First-principles data

r²SCAN run on orthorhombic CsRbPdCl4 (Pmmm) (remark: doubtful) finished: electron effective mass m* = 1.45 m_0
LDA run on Li2Sr2PAs (P-6m2) finished: electron effective mass m* = 0.42 m_0
r2SCAN+U+rVV10 run on tetragonal BaMnBr4 (I41/amd) finished: electron effective mass m* = 1.60 m_0
mTASK run on orthorhombic Mg4Ag2InGaS8 (Amm2) finished: electron effective mass m* = 0.34 m_0
r2SCAN+rVV10 run on tetragonal Ag5AlCl8 (I-4m2) finished: electron effective mass m* = 0.50 m_0
r²SCAN run on trigonal InGa5P2As4 (P3m1) finished: electron effective mass m* = 0.18 m_0
r²SCAN run on cubic Ra2PbHfO6 (Fm-3m) finished: electron effective mass m* = 0.36 m_0
r2SCAN+U+rVV10 run on monoclinic FeNF2 (C2/m) finished: electron effective mass m* = 13.00 m_0
r2SCAN+rVV10 run on Al5Sb3Po3 (Pmm2) finished: electron effective mass m* = 0.19 m_0
r²SCAN run on rhombohedral EuHf(BO3)2 (R-3) finished: electron effective mass m* = 1.30 m_0
r²SCAN run on monoclinic Fr2Rb3KH6 (Cm) (remark: doubtful) finished: electron effective mass m* = 0.45 m_0
r²SCAN run on AgZnF3 (P4/mbm) finished: electron effective mass m* = 0.44 m_0
r²SCAN run on triclinic CuMgP2O7 (P-1) finished: electron effective mass m* = 30.00 m_0
optPBE-vdW run on CuAlSeS (Pm) finished: electron effective mass m* = 0.75 m_0
r²SCAN run on triclinic ScInTeS5 (P1) finished: electron effective mass m* = 1.13 m_0
r2SCAN+rVV10 run on monoclinic Sn2TeS3 (C2/m) finished: electron effective mass m* = 0.47 m_0
r²SCAN run on rhombohedral RbNa2BiF6 (R3) finished: electron effective mass m* = 0.95 m_0
r²SCAN run on rhombohedral Y6PoO12 (R-3) finished: electron effective mass m* = 1.40 m_0
r2SCAN+rVV10 run on Nb4OTe9I4 (C2/c) finished: electron effective mass m* = 3.70 m_0
r2SCAN+rVV10 run on triclinic C14H15N3OS2 (P-1) finished: electron effective mass m* = 4.70 m_0
r2SCAN+rVV10 run on monoclinic C6H21Cl3N2 (P21) finished: electron effective mass m* = 0.92 m_0
r2SCAN+rVV10 run on monoclinic MnSb2Te4 (C2/m) finished: electron effective mass m* = 0.50 m_0
MS2 run on Sr2AlVO6 (Fm-3m) (remark: doubtful) finished: electron effective mass m* = 1.31 m_0
r2SCAN+rVV10 run on Rb3Ce2HoS6 (C2/m) finished: electron effective mass m* = 1.10 m_0
r2SCAN+rVV10 run on tetragonal CsSH (I4/m) finished: electron effective mass m* = 0.61 m_0
LDA run on BaAg2TiTeS2Se (P1) finished: electron effective mass m* = 1.30 m_0
r2SCAN+rVV10 run on monoclinic C11H21NO7 (P21) finished: electron effective mass m* = 13.00 m_0
GGA-PBEsol run on SrCaSnP2 (Cmc21) (remark: doubtful: the gap is so narrow that the bands may be inverted) finished: electron effective mass m* = 0.46 m_0
GGA-PBEsol run on Cs2LiNF6 (Fm-3m), at 6 GPa finished: electron effective mass m* = 1.81 m_0
r2SCAN+rVV10 run on rhombohedral K4CdAs2 (R-3m) finished: electron effective mass m* = 0.27 m_0
r²SCAN run on rhombohedral MgZnSe2 (R3m) finished: electron effective mass m* = 0.16 m_0
r²SCAN run on B-Ta2O5 (C2/c) finished: electron effective mass m* = 1.98 m_0